Computed values

## In4Sr3 [Immm]
r2SCAN meta-GGA results
energy of formation: -0.56 eV per atom